Within r2SCAN meta-GGA, Rh2AgZn3 in #123 is found to have an average Rh Bader charge of -0.53 e, an average Ag Bader charge of -0.19 e and an average Zn Bader charge of 0.42 e.
InSe(0001) [P6_3/mmc]/GeS(001) was studied in r2SCAN+rVV10, where its work of separation W_sep equals 0.197 J m-2, its shortest interfacial contact distance equals 3.31 Å and its interfacial dipole energy equals 0.00199 eV.
CsRbSiTe3 in C2/m was studied in r2SCAN+rVV10, where its incompressibility equals 13 GPa.
Within r2SCAN+rVV10 shifted to the HSE06 gap, Ba8As5F in #82 is found to have a n(E ⊥ c) at 589 nm of 3.61 and a refractive index along the c axis at 589 nm of 3.63.
Hf2IrAl5 in #12 was studied in optB88-vdW, where its average DOS within approximately ±0.2 eV of the Fermi level equals 0.442 states/eV per atom.
Cu2AuF8 in #12 was studied in r2SCAN+U+rVV10, where its average volume per atom equals 12.9 Å^3/atom.
LaMgAg4 in #216 was studied in r2SCAN meta-GGA, where its average La Bader charge equals 1.41 e, its average Mg Bader charge equals 1.28 e and its average Ag Bader charge equals -0.67 e.
Within DFT (PBEsol), ZnRu2B2 in #127 is found to have an average volume per atom of 10.1 Å^3/atom.
Y5Sb4Se in #71 was studied in r2SCAN+rVV10, where its hyperbolic bandwidth equals 0.00 eV and its mean interband ε″ (800–2500 nm) equals 3.2.
Within r2SCAN meta-GGA, Sr2PdO4 in #139 is found to have a computed bandgap energy of 0.00 eV.
The (001) face of BaInP in #62 (outermost layer In, subsurface Ba) was studied in r2SCAN+rVV10, where its E_vac − EF equals 3.49 eV.
The (101) face of Ca5Sb3O in #140 was studied in r2SCAN meta-GGA, where its surface energy σ equals 0.68 J m-2.
kieserite-type MgSeO4·H2O was studied in r2SCAN shifted to the HSE06 gap, where its refractive index at 44° from [001] at a wavelength of 589 nm equals 1.63, its b-axis refractive index at 589 nm equals 1.64 and its RI at 589 nm (vibration direction 17° from a) equals 1.67.
Ca5Rh2Zn5 in #12 was studied in r2SCAN meta-GGA, where its Ca 3d projected DOS at the Fermi level (states/eV per Ca atom) equals 0.45, its Rh 4d projected DOS at the Fermi level (states/eV per Rh atom) equals 0.37 and its Zn 3d projected DOS at the Fermi level (states/eV per Zn atom) equals 0.007.
Zr on Sc's site in CaSc2TiO6 in R3 (site 3a at 0 0 0.22) was studied in DD-RSH-CAM (remark: further charges may be stable), where its (+1/0) donor level above the valence band equals 4.49 eV.
Sr2SnO4 (strontium orthostannate) in #64 was studied in r2SCAN meta-GGA, where its energy above the convex hull equals 0.0 meV per atom, its cohesive energy per atom equals 5.24 eV/atom, its density equals 5.71 g/cm³ and its formation energy per atom including spin-orbit coupling equals -2.638 eV/atom.
Within r2SCAN meta-GGA, Ta2OF4 in #229 is found to have an incompressibility of 124 GPa.
Tl2TeI6 in #14 was studied in r2SCAN+rVV10, where its nearest-neighbour Te–I distance equals 2.95 Å and its nearest-neighbour Tl–I distance equals 3.47 Å.
RbSm3F10 in #225 was studied in HSE06 hybrid DFT (remark: 4f levels left out), where its computed bandgap energy equals 9.00 eV.
Within r2SCAN meta-GGA, SrCaZnF6 in #163 is found to have an electron effective mass m* of 0.57 m_e.
Within r2SCAN meta-GGA, K2Zn3F8 in C2/m is found to have an energy above the convex hull of 47 meV per atom, a cohesive energy per atom of 3.74 eV/atom and a density of 3.59 g/cm³.
Within HSE06 hybrid DFT, C16H12O5 in #2 is found to have a computed smallest valence-to-conduction band separation at the same k-point of 2.37 eV and a computed SOC-corrected band gap of 2.37 eV.
Ti8CN3 in #12 was studied in r2SCAN meta-GGA, where its DOS(EF) equals 0.61 per eV per atom.
Within r2SCAN+rVV10, Pa2SnS6 in #15 is found to have an incompressibility of 22 GPa.
Within r2SCAN meta-GGA, Heusler ScNi2Sn is found to have a density of 7.77 g/cm³, an energy relative to the most stable decomposition products of 2 meV per atom and a total density of states (TDOS) at EF of 0.57 per eV per atom.
Within r2SCAN meta-GGA, Ba2Zn in Cmc21 is found to have an occupation n_5p per Ba atom of 6.0, an EF-referenced center of mass of the occupied Ba 5p partial DOS of -14.44 eV, an occupation n_3d per Zn atom of 10 and an EF-referenced center of mass of the occupied Zn 3d partial DOS of -7.28 eV.
Within LAK, ScGa2N3 in #71 is found to have an average volume per atom of 10.4 Å^3/atom.
Within r2SCAN+U, Sr2CoRuO6 in #12 is found to have an average volume per atom of 12.0 Å^3/atom.
The 99Ru Mössbauer spectrum of TaMnRu2 in P4/mmm was studied in r2SCAN meta-GGA, where its Ru isomer shift relative to Ru metal equals -0.12 mm/s, its Ru quadrupole coupling constant equals -0.38 mm/s, its Ru-site Vzz equals -4.85 ×10²¹ V/m² and its η of the EFG at Ru equals 0.10.
Within r2SCAN with spin–orbit coupling, W5Mn in #65 is found to have an orbital moment μL of Mn for spins parallel to the a axis of 0.099 Bohr magnetons and a Mn orbital moment for magnetization along the b axis of 0.080 Bohr magnetons.
MnGeS3 in #14 was studied in r2SCAN+rVV10, where its Mn rms displacement from equilibrium along a, ⟨u_a²⟩^(1/2), at 298 K equals 0.138 Å, its rms displacement of Mn along the b axis at 298 K equals 0.148 Å, its u_rms of Mn along c at 298 K equals 0.106 Å, its Ge rms displacement from equilibrium along a, ⟨u_a²⟩^(1/2), at 298 K equals 0.122 Å, its rms displacement of Ge along the b axis at 298 K equals 0.133 Å and its u_rms of Ge along c at 298 K equals 0.093 Å.
CoZn in #129 was studied in r2SCAN meta-GGA, where its unscreened intraband plasma energy equals 6.95 eV, its smallest eigenvalue of the unscreened plasma frequency tensor equals 6.40 eV, its lowest plasmon frequency equals 14.12 eV, its LSPR quality factor −ε′/ε″ (λ = 633 nm) equals 0.34, its fraction of incident sunlight absorbed by an opaque specimen equals 33 % and its T_lum (film thickness 10 nm) equals 24 %.